DFT results

SnO2, interstitial Ti diffusion, rutile, q = +3, unpaired electrons: 1 by r²SCAN (remark: At the lowest form or the saddle a carrier is only weakly bound, and spreads over much of the supercell; this method missed its lab check) → ΔE_m ([0 0 1] direction) 0.62 eV
MoS2, Cl migration by the interstitial mechanism, bulk 2H, charge -1 by CCSD(T) embedded in RPA+ (remark: r2SCAN's barrier changed by -0.26 eV from the smaller supercell to the larger, so it may not be converged in the cell's size; r2SCAN's value in the smaller cell, where this and the later corrections are taken, differs from the larger cell's by 0.25 eV; The program warned of gap_may_close; this method missed its lab check) → diffusion barrier in the (0 0 1) plane 1.27 eV